Calculated properties

orthorhombic Sr<sub>3</sub>AcSb<sub>2</sub>N (space group Immm, no. 71) | r²SCAN+rVV10 | hole effective mass along the a axis: 0.19 m₀ | hole effective mass along the b axis: 3.1 m₀
tetragonal nickel indium antimonide (Ni<sub>9</sub>In<sub>2</sub>Sb) (space group P4/mmm, no. 123) | r²SCAN | plasma frequency ω<sub>p</sub>: 2.10 eV | square root of the mean-square Fermi velocity: 1.96 ×10⁵ m/s | ρ<sub>0</sub> × λ: 25.9 ×10⁻¹⁶ Ω m² | ω<sub>p</sub>,min: 1.46 eV | largest intraband plasma frequency: 2.35 eV | product of resistivity and electron mean free path along the most favourable axis: 19.7 ×10⁻¹⁶ Ω m²
Sr2NiBiN (space group P4/mmm) | r²SCAN | elastic constant C<sub>11</sub>: 99.0 GPa | elastic constant C<sub>12</sub>: 30.1 GPa | elastic constant C<sub>13</sub>: 28.7 GPa | elastic constant C<sub>33</sub>: 231 GPa | elastic constant C<sub>44</sub>: 29.8 GPa | elastic constant C<sub>66</sub>: 31.2 GPa
trigonal Ni<sub>3</sub>P<sub>2</sub>Se<sub>8</sub> (space group P-3m1, no. 164) | r²SCAN+SOC | VB spin splitting: 0.00 meV | valence-band spin-splitting strength α<sub>v</sub>: 0.00 eV Å | conduction-electron spin splitting: 0.00 meV | CB spin-splitting coefficient α: 0.00 eV Å
Cu2GaSe3 (space group Imm2) | r²SCAN | bulk modulus B<sub>0</sub>: 71 GPa
tetragonal Cs<sub>2</sub>Cd<sub>2</sub>F<sub>4</sub>BrCl (space group I4mm, no. 107) | r²SCAN+D4 (remark: without LO-TO splitting) | highest optical phonon frequency at Γ: 422 cm^-1
CrOF (space group Cmcm) | r²SCAN+U+rVV10 (remark: elastically unstable) | elastic constant C<sub>44</sub>: 25.0 GPa | elastic constant C<sub>55</sub>: 74.5 GPa | elastic constant C<sub>66</sub>: -6.6 GPa
PbMoP2O8 (space group C2/c) | r²SCAN+U | largest local spin moment inside an integration sphere: 1.06 Bohr magnetons | energy change from the most favourable altermagnetic order to the most favourable competing order: -182 meV per magnetic atom
K2BiPuO6 (space group Fm-3m) | r²SCAN | theoretical E<sub>gap</sub>: 1.24 eV
tetragonal Zn<sub>2</sub>SnSb<sub>2</sub>I<sub>2</sub> (space group P-4m2, no. 115), temperature: 600, bands: hse06, carriers: electrons, doping: 19 | AMSET without the carriers' screening of phonons (r²SCAN's bands fitted to HSE06's, with spin-orbit coupling) | n-type Seebeck coefficient S (10¹⁹ cm⁻³, 600 K, AMSET): -180 μV K⁻¹ | n-type PF_max at 600 K calculated with AMSET: 3.9 μW/(cm K²) | AMSET-calculated best-axis power factor (PF) at 600 K, maximized over electron concentration: 4.6 μW/(cm K²) | ratio of the maximum n-type power factor along the best axis to the worst-axis power factor at the same carrier concentration (AMSET, 600 K): 1.9 | peak dimensionless figure of merit for electron carriers at 600 K with an assumed phonon thermal conductivity κ<sub>ph</sub>: 0.21
orthorhombic ZrVMo intermetallic (space group Imma, no. 74) | r²SCAN | shear modulus μ: 45 GPa | modulus of elasticity in tension: 124 GPa
monoclinic C<sub>4</sub>H<sub>21</sub>NO<sub>6</sub> (space group P2<sub>1</sub>/m, no. 11), at 1 gigapascals | r²SCAN+D4 | CBM effective mass: 0.87 m₀
ruthenium aluminide (110) on rock salt-type strontium oxide (110) | r²SCAN+rVV10 | equilibrium interface separation d<sub>eq</sub>: 2.30 Å
CaV<sub>0.75</sub>Fe<sub>0.25</sub>O<sub>3</sub> (space group Pnma, no. 62), randomly mixed alloy | r²SCAN+U | mean atomic volume: 10.9 Å³ per atom
monoclinic C<sub>6</sub>H<sub>8</sub>N<sub>6</sub> (space group C2/c, no. 15) | r²SCAN+rVV10 | n(C 2p) per atom summed over filled states: 2.7 | DOS-weighted average of E − E<sub>VBM</sub> over occupied C 2p states: -5.13 eV | n(H 1s) per atom summed over filled states: 0.7 | DOS-weighted average of E − E<sub>VBM</sub> over occupied H 1s states: -5.26 eV | n(N 2p) per atom summed over filled states: 3.3 | DOS-weighted average of E − E<sub>VBM</sub> over occupied N 2p states: -3.92 eV
hexagonal yttrium scandium boride (YScB<sub>4</sub>) (space group P6/mmm, no. 191), (10-13) face | r²SCAN | specific surface energy: 2.39 J m⁻²
rhombohedral Cs<sub>2</sub>CeTe<sub>3</sub>O<sub>12</sub> (space group R-3m, no. 166) | HSE | theoretical E<sub>gap</sub>: 3.38 eV
monoclinic rubidium cerium chloride (Rb<sub>5</sub>Ce<sub>2</sub>Cl<sub>12</sub>) (space group C2/m, no. 12) | r²SCAN+U | Ce 5d partial density of states at the Fermi level per eV per Ce atom: 0.002 | Ce 4f partial density of states at the Fermi level per eV per Ce atom: 5.33 | Cl 3p partial density of states at the Fermi level per eV per Cl atom: 0.033
WZ indium monophosphide | r²SCAN's bands fitted to HSE06's (with spin-orbit coupling) | band gap used in the calculation (HSE06 with spin-orbit coupling): 1.46 eV
orthorhombic C<sub>9</sub>H<sub>5</sub>F<sub>3</sub>Hg (space group P2<sub>1</sub>2<sub>1</sub>2<sub>1</sub>, no. 19) | r²SCAN+rVV10 | E above hull: 409 meV atom⁻¹ | cohesion energy: 4.88 eV atom⁻¹ | theoretical density: 2.92 g cm⁻³ | formation energy with SOC: -0.189 eV atom⁻¹
langasite-type calcium tantalum gallium silicate (10-10), O termination above Ca, from the bulk band edges | r²SCAN | E<sub>vac</sub> − E<sub>CBM</sub>: 3.22 eV
monoclinic Sc<sub>2</sub>GeTe<sub>4</sub> (space group C2/m, no. 12) | r²SCAN | mean atomic volume: 29.9 Å³ per atom
monoclinic Mn<sub>2</sub>TeS<sub>6</sub> (space group C2/m, no. 12) | r²SCAN+rVV10 | shortest Mn–S distance: 2.32 Å | shortest Te–S distance: 2.61 Å
Cs2BaSrF6 (space group P21/c) | r²SCAN shifted to the HSE06 gap | photon energy hν at the 1 per micron onset of direct absorption: 8.37 eV | theoretical onset–gap separation (E<sub>onset</sub> − E<sub>gap</sub>): 0.28 eV | photon energy hν at the 10 per micron onset of direct absorption: 9.26 eV | linear absorption coefficient (direct transitions, 589 nm): 0.00 per μm | ideal solar conversion efficiency of a 0.5 micron thick PV cell without phonon-assisted absorption: 0.0 %
orthorhombic calcium iron silicide (CaFeSi) (space group Cmme, no. 67) | r²SCAN+rVV10 | E above hull: 63 meV atom⁻¹ | cohesion energy: 4.35 eV atom⁻¹ | theoretical density: 3.61 g cm⁻³
Y4SbBi3 (space group P2/c) | MACE-MPA-0 (machine-learned potential) | bulk modulus B<sub>0</sub>: 53 GPa
Yb2Ru3Ga10 (space group P4/mbm) | r²SCAN | worst-axis ρ<sub>0λ</sub>: 44.3 ×10⁻¹⁶ Ω m²
1T-hafnium(IV) telluride | r²SCAN+rVV10 | theoretical density: 7.78 g cm⁻³ | decomposition energy (negative if stable): -125 meV atom⁻¹ | cohesion energy: 4.88 eV atom⁻¹ | electronic density of states at the Fermi level N(E<sub>F</sub>): 0.12 per eV per atom
PNO2F6 (space group C2/m), -1% biaxial strain in the (001) plane | BLYP+D3(BJ) | strain-induced change in total energy: 0.392 meV atom⁻¹ | avg. in-plane stress (+ = tension): -0.546 GPa
triclinic C<sub>9</sub>H<sub>7</sub>BrO<sub>2</sub> (space group P1, no. 1) | r²SCAN+rVV10 | energy separation ΔE to the next valence band: 0.01 eV
monoclinic barium iridium trioxide (BaIrO<sub>3</sub>) (space group C2/c, no. 15) | r²SCAN | shortest Ir–O distance: 1.99 Å | shortest Ba–O distance: 2.64 Å
monoclinic cadmium nitride (CdN<sub>6</sub>) (space group C2, no. 5), [100] axis strained uniaxially by +1.2% | r²SCAN | strain-induced change in total energy: 0.171 meV atom⁻¹ | σ (uniaxial, tension positive): 0.366 GPa